r2SCAN+U run on BiCu6O8 in Fm-3m finished: net magnetic moment μ = 0.0 μB per atom
DFT-r2SCAN run on MnLiSi₂B₁₂ in Pnma finished: net magnetic moment μ = 0.3 μB per atom